When the (0001) Ru$_{3}$Sc$_{3}$Pa surface in R3m, No. 160 is calculated with r2SCAN meta-GGA, the surface energy γ is 1.66 J m⁻².

We ran r2SCAN meta-GGA on Ga$_{6}$InMg in Pmm2, No. 25 and found that its interband ε$_{2}$ at 3 eV is 12 and its interband ε$_{2}$ at 5 eV is 2.1.

When C$_{12}$H$_{10}$O$_{4}$PbS$_{2}$ in C2/c, No. 15 is calculated with r2SCAN+rVV10, the EFG V$_{zz}$ (Pb) is 23.1 ×10²¹ V/m², the Pb quadrupolar asymmetry parameter η$_{Q}$ is 0.15, the EFG V$_{zz}$ (S) is 16.0 ×10²¹ V/m², the S quadrupolar asymmetry parameter η$_{Q}$ is 0.56, the S quadrupolar coupling constant C$_{Q}$ (absolute value) is 26.8 MHz and the highest pure quadrupole resonance frequency of sulfur is 14.1 MHz.

When Au$_{4}$Sc$_{3}$Si$_{2}$ in C2/m, No. 12 is calculated with r2SCAN meta-GGA, the Drude plasma energy ħΩ_p is 3.46 eV, the RMS Fermi velocity is 4.73 ×10⁵ m/s, the bulk resistivity × electron mean free path is 20.7 ×10⁻¹⁶ Ω m², the minimum plasma energy ħω_p is 3.12 eV, the largest principal plasma frequency is 3.67 eV and the resistivity–mean free path product along the best axis is 18.0 ×10⁻¹⁶ Ω m².

We ran r2SCAN meta-GGA on RhInO$_{3}$ perovskite and found that its average electron effective mass is 0.68 m_0.

We ran HSE06+BSE on SrY2F8 in C2/m (-1.5% uniaxial strain along [001]) and found that its E$_{B}$ of the lowest-lying direct exciton is 1.694 eV, its first bright exciton energy E$_{X}$ is 7.798 eV and its n(589 nm) with excitonic effects is 1.636.

We ran r2SCAN meta-GGA on Ti diffusing interstitially in beryllium oxide in P6$_{3}$mc, No. 186 (wurtzite, 2+ charge state, unpaired electrons: 2) and found that its migration energy in the (0 0 1) plane is 1.21 eV and its activation barrier for 3D migration (upper bound) is 1.83 eV.

When MnInB$_{2}$O$_{6}$ in P-1, No. 2 is calculated with r2SCAN+U, the r.m.s. amplitude of vibration of boron parallel to the a axis at 298 K is 0.063 Å, the root mean square displacement (RMSD) of B along the crystallographic b axis at 298 K is 0.065 Å, the rms thermal displacement of B atoms parallel to c at 298 K is 0.073 Å, the r.m.s. amplitude of vibration of oxygen parallel to the a axis at 298 K is 0.068 Å, the root mean square displacement (RMSD) of O along the crystallographic b axis at 298 K is 0.070 Å and the rms thermal displacement of O atoms parallel to c at 298 K is 0.084 Å.

When Pm-3m BaZrO3(110) on Pnma P2O5(100) is calculated with r2SCAN+rVV10 with HSE06 band edges, the VBO (BaZrO$_{3}$ − P$_{2}$O$_{5}$) is 2.06 eV and the CBO (BaZrO$_{3}$ − P$_{2}$O$_{5}$) is -0.86 eV.

We ran r2SCAN meta-GGA on W on Ge(110) and found that its interfacial energy γ is 1.94 J m⁻².

When Nb4W3Mo in Pmmm is calculated with r2SCAN meta-GGA, the unscreened Drude ħω_p is 7.88 eV, the smallest principal value of unscreened ħω_p is 7.50 eV, the lowest plasmon frequency is 12.28 eV, the negative of the ratio of the real to the imaginary part of the permittivity at 633 nm is 0.23, the solar energy absorption of an opaque layer is 33 % and the visible light transmittance of a 10 nm film is 22 %.

When Y$_{2}$B$_{2}$O$_{4}$SeS in Cm, No. 8 is calculated with SevenNet-0 (machine-learned potential), the ΔE$_{f}$ is -2.54 eV atom⁻¹.